First-principles data

r2SCAN+rVV10 predicts that GeSiN2S (space group C2) has a cell volume (Z = 28) of 2045 Å³.
DFT-PBE predicts that HfV3O8 (space group Cmmm) has a cell volume of 255.5 Å³ and a number of formula units Z of 2.
DFT-r2SCAN predicts that EuZnSi (space group P63/mmc) has a conventional cell volume (Z = 2) of 132.0 Å³.
DFT (LDA) predicts that PdCu2In (space group P4/mmm) has a conventional cell volume (Z = 1) of 55.55 Å³.
DFT-r2SCAN predicts that tetragonal Nb5Ge3 has a unit cell volume (32 atoms) of 537.9 Å³.
r2SCAN+rVV10 gives C15H14O5 (space group P-1) a unit cell volume (68 atoms) of 616.1 Å³.
r2SCAN+U gives Cu2SbF8 (space group C2/m) a unit cell volume of 289.5 Å³ and a number of formula units Z of 2.
r2SCAN+U predicts that Sr2CePtO6 (space group P21/c) has a volume of the unit cell of 282.6 Å³ and a number of formula units Z of 2.
DFT-r2SCAN gives Sr2CrPt4Ga3 (space group P-4m2) a unit-cell volume (Z = 1) of 195.7 Å³ and a volume per atom of 19.57 Å³.
DFT-PBEsol gives nickel tungstate (NiWO4) (space group P21/c) a cell volume of 127.4 Å³ and a number of formula units Z of 2.
DFT-r2SCAN predicts that Y4HfN5 (space group I4) has a unit cell volume of 277.8 Å³ and a number of formula units Z of 2.
DFT-r2SCAN predicts that LaFe2Co11 (space group P4/mbm) has a conventional cell volume of 718.5 Å³, a number of atoms in the cell of 56 and a volume per atom of 12.83 Å³.
DFT-PBE predicts that YRh2B2 (space group I4/mmm) has a unit-cell volume of 137.9 Å³, a number of atoms in the cell of 10 and a volume per atom of 13.79 Å³.
HSE06+D3 gives C4H4N2O3 (space group P-1) a unit cell volume (Z = 2) of 232.1 Å³.
DFT-PBEsol predicts that Sn4SiGe3 (space group Pmm2) has a unit-cell volume of 224.3 Å³ and a number of formula units Z of 1.
DFT-HSE06 predicts that zinc nitride (Zn3N2) (space group C2/m) has a volume of the conventional unit cell of 250.6 Å³ and a number of formula units Z of 4.